DFT results

When SrMg2Ga4Al (R-3m) is calculated with r2SCAN, the energy above the ground-state hull is 145 meV/atom, the cohesive energy is 2.72 eV per atom, the electronic DOS g(E_F) is 0.41 per eV per atom, the unrenormalised electronic heat capacity coefficient is 7.60 mJ/(mol K²) and the D_calc is 4.28 g/cm3. We ran PBEsol+DMFT on V2TiMoS8 (Pmm2) and found that its coefficient of the T-linear term in the electronic heat capacity is 35.06 mJ/(mol K²). We ran r2SCAN on Rh3As2 (P-4m2) and found that its energy above the ground-state hull is 53 meV/atom, its cohesive energy is 4.89 eV per atom, its electronic DOS g(E_F) is 0.47 per eV per atom, its unrenormalised electronic heat capacity coefficient is 5.55 mJ/(mol K²) and its D_calc is 9.86 g/cm3. When HfRhPtCu (Pmmm) is calculated with r2SCAN, the energy above the ground-state hull is 0.0 meV/atom, the cohesive energy is 6.19 eV per atom, the electronic DOS g(E_F) is 0.15 per eV per atom, the unrenormalised electronic heat capacity coefficient is 1.36 mJ/(mol K²), the D_calc is 14.98 g/cm3 and the energy of formation including the spin-orbit interaction is -0.841 eV per atom. When Cu2Co2PtNi (P4/mmm) (+0.5% biaxial strain in the (001) plane) is calculated with PBEsol+DMFT, the coefficient of the T-linear term in the electronic heat capacity is 133.32 mJ/(mol K²). We ran PBEsol+DMFT on Ni5Al3 (Cmmm) and found that its coefficient of the T-linear term in the electronic heat capacity is 11.552 mJ/(mol K²). When YCoAl2 (Cmcm) is calculated with PBEsol+DMFT, the coefficient of the T-linear term in the electronic heat capacity is 9.140 mJ/(mol K²). When RuCuZn2 (P4/mmm) is calculated with PBEsol+DMFT, the coefficient of the T-linear term in the electronic heat capacity is 7.020 mJ/(mol K²). When CsRb3Se2 (Pmc2_1) is calculated with r²SCAN+rVV10, the isochoric molar heat capacity at 50 K is 102.6 J/(mol K), the isochoric molar heat capacity at 100 K is 134.4 J/(mol K), the isochoric molar heat capacity at 200 K is 145.8 J/(mol K), the isochoric molar heat capacity at 298 K is 147.6 J/(mol K), the isochoric molar heat capacity at 600 K is 149.4 J/(mol K) and the isochoric molar heat capacity at 1000 K is 149.4 J/(mol K). When Sr2Pt4GaSi3 (P-4m2) is calculated with r2SCAN, the energy above the ground-state hull is 20 meV/atom, the cohesive energy is 5.28 eV per atom, the electronic DOS g(E_F) is 0.50 per eV per atom, the unrenormalised electronic heat capacity coefficient is 11.8 mJ/(mol K²), the D_calc is 9.89 g/cm3 and the energy of formation including the spin-orbit interaction is -0.951 eV per atom. When Ni7PtSi8 (P-1) is calculated with r2SCAN, the energy above the ground-state hull is 6 meV/atom, the cohesive energy is 5.22 eV per atom, the electronic DOS g(E_F) is 0.27 per eV per atom, the unrenormalised electronic heat capacity coefficient is 10.1 mJ/(mol K²), the D_calc is 6.99 g/cm3 and the energy of formation including the spin-orbit interaction is -0.496 eV per atom. We ran r2SCAN on YNi2Al5 (Immm) and found that its energy above the ground-state hull is 10 meV/atom, its cohesive energy is 4.53 eV per atom, its electronic DOS g(E_F) is 0.28 per eV per atom, its unrenormalised electronic heat capacity coefficient is 5.36 mJ/(mol K²) and its D_calc is 4.39 g/cm3. When Ca2NiPtZn (Imm2) is calculated with r2SCAN, the energy above the ground-state hull is 6 meV/atom, the cohesive energy is 3.79 eV per atom, the electronic DOS g(E_F) is 0.45 per eV per atom, the unrenormalised electronic heat capacity coefficient is 5.35 mJ/(mol K²), the D_calc is 6.67 g/cm3 and the energy of formation including the spin-orbit interaction is -0.583 eV per atom. We ran r2SCAN on TiTaMoCo (P4mm) and found that its energy above the ground-state hull is 112 meV/atom, its cohesive energy is 5.94 eV per atom, its electronic DOS g(E_F) is 0.69 per eV per atom, its unrenormalised electronic heat capacity coefficient is 6.52 mJ/(mol K²), its D_calc is 10.54 g/cm3 and its energy of formation including the spin-orbit interaction is -0.195 eV per atom. When Sc2Ti2MoAl3 (I-4m2) is calculated with PBEsol+DMFT, the coefficient of the T-linear term in the electronic heat capacity is 16.784 mJ/(mol K²). When Ti4CN3 (P2/c) is calculated with PBEsol+DMFT, the coefficient of the T-linear term in the electronic heat capacity is 7.320 mJ/(mol K²).